| Compound | Space group | Method | Result |
|---|---|---|---|
| Sr₉In₄ | #87 | r²SCAN | nearest neighbours (Sr–In) 3.39 Å |
| FrCuVF₆ | #74 | r²SCAN+U | nearest neighbours (Cu–F) 1.89 Å; nearest neighbours (V–F) 1.91 Å; nearest neighbours (Fr–F) 3.15 Å |
| Y₃Ni₁₁Ge₄ | #194 | r²SCAN | nearest neighbours (Ni–Ge) 2.32 Å; nearest neighbours (Ni–Ni) 2.51 Å; nearest neighbours (Y–Ge) 2.79 Å |
| LaScGe₃ | #194 | r²SCAN | nearest neighbours (Ge–Ge) 2.51 Å; nearest neighbours (Sc–Ge) 2.74 Å; nearest neighbours (La–Ge) 3.24 Å |
| SrCu₆Al₆ | #71 | r²SCAN | nearest neighbours (Cu–Cu) 2.51 Å; nearest neighbours (Cu–Al) 2.53 Å; nearest neighbours (Al–Al) 2.60 Å; nearest neighbours (Sr–Al) 3.03 Å |
| Ta₃RhBe₈ | #156 | r²SCAN | nearest neighbours (Be–Be) 2.22 Å; nearest neighbours (Ta–Be) 2.61 Å; nearest neighbours (Rh–Be) 2.63 Å |
| Hf₃Mn₂Ru | #65 | r²SCAN | nearest neighbours (Hf–Mn) 2.73 Å; nearest neighbours (Hf–Ru) 2.79 Å |
| Na₂U₂HfTe₆ | #12 | r²SCAN+rVV10 | nearest neighbours (Hf–Te) 2.92 Å; nearest neighbours (U–Te) 3.13 Å; nearest neighbours (Na–Te) 3.17 Å |
| C₁₀H₁₂O₈ | #2 | r²SCAN+rVV10 | nearest neighbours (C–H) 1.08 Å; nearest neighbours (C–O) 1.21 Å; nearest neighbours (C–C) 1.34 Å |
| Ca₂Au₁₅Sn₂ | #166 | r²SCAN | nearest neighbours (Au–Au) 2.76 Å; nearest neighbours (Sn–Sn) 2.86 Å; nearest neighbours (Ca–Au) 3.24 Å |
| MoFe₂Pt₈ | #12 | r²SCAN | nearest neighbours (Fe–Pt) 2.62 Å; nearest neighbours (Pt–Pt) 2.70 Å; nearest neighbours (Mo–Pt) 2.74 Å |
| Ra₂Ag₅CmS₆ | #12 | r²SCAN | nearest neighbours (Ag–S) 2.40 Å; nearest neighbours (Cm–S) 2.82 Å; nearest neighbours (Ra–S) 3.26 Å |
| BaSrRhO₄ | #107 | r²SCAN | nearest neighbours (Rh–O) 1.97 Å; nearest neighbours (Ba–O) 2.55 Å; nearest neighbours (Sr–O) 2.57 Å |
| KZnPdCl₆ | #5 | r²SCAN+rVV10 | nearest neighbours (Pd–Cl) 2.33 Å; nearest neighbours (Zn–Cl) 2.36 Å; nearest neighbours (K–Cl) 3.07 Å |
| Tl₃GeF₇ | #8 | r²SCAN+rVV10 | nearest neighbours (Ge–F) 1.79 Å; nearest neighbours (Tl–F) 2.36 Å |
| LaCu4Al6 | P-6m2 | r²SCAN | nearest neighbours (Cu–Al) 2.46 Å; nearest neighbours (La–Al) 3.20 Å |
| CaCu₄P₃ | #123 | r²SCAN | nearest neighbours (P–P) 2.24 Å; nearest neighbours (Cu–P) 2.36 Å; nearest neighbours (Ca–P) 3.03 Å |
| Y₃Ni₂Ru | #123 | r²SCAN | nearest neighbours (Y–Ni) 2.91 Å; nearest neighbours (Y–Ru) 2.92 Å |
| RbKRuCl₆ | #149 | r²SCAN+rVV10 | nearest neighbours (Ru–Cl) 2.34 Å; nearest neighbours (K–Cl) 3.06 Å; nearest neighbours (Rb–Cl) 3.25 Å |
| Rb₈AuI₄Cl₃ | #166 | r²SCAN+rVV10 | nearest neighbours (Rb–Cl) 3.34 Å; nearest neighbours (Rb–Au) 3.41 Å; nearest neighbours (Rb–I) 3.56 Å |
| Mn3SnCl8 | R-3m | r²SCAN+U+rVV10 | nearest neighbours (Mn–Cl) 2.55 Å; nearest neighbours (Sn–Cl) 2.79 Å |
| CsAgBi₂O₄ | #12 | r²SCAN+rVV10 | nearest neighbours (Ag–O) 2.03 Å; nearest neighbours (Bi–O) 2.11 Å; nearest neighbours (Cs–O) 2.98 Å |
| Mg₃Ni₂Si₄ | #12 | r²SCAN | nearest neighbours (Ni–Si) 2.24 Å; nearest neighbours (Mg–Ni) 2.71 Å; nearest neighbours (Mg–Si) 2.81 Å |
| Na₂Gd₂Ti₃O₁₀ | #139 | r²SCAN | nearest neighbours (Ti–O) 1.75 Å; nearest neighbours (Na–O) 2.27 Å; nearest neighbours (Gd–O) 2.46 Å |